First-principles data

In5NAs4 [I-4m2]
functional: PBEsol
unit-cell volume: 501.9 Å³
number of atoms in the cell: 20

magnesium tin nitride [P3m1, #156]
functional: LDA
unit-cell volume: 54.65 Å³
number of formula units Z: 1
volume per atom: 13.66 Å³